| compound | symmetry | functional | result |
|---|---|---|---|
| CuCaGe3 | C2/m | r²SCAN | Ca 3d partial density of states at the Fermi level per eV per Ca atom 0.26; Cu 3d partial density of states at the Fermi level per eV per Cu atom 0.083; Ge 4s partial density of states at the Fermi level per eV per Ge atom 0.043; Ge 4p partial density of states at the Fermi level per eV per Ge atom 0.25 |
| IrBaGe2 | Cmcm | r²SCAN | Ba 5d partial density of states at the Fermi level per eV per Ba atom 0.33; Ir 5d partial density of states at the Fermi level per eV per Ir atom 0.46; Ge 4s partial density of states at the Fermi level per eV per Ge atom 0.031; Ge 4p partial density of states at the Fermi level per eV per Ge atom 0.30 |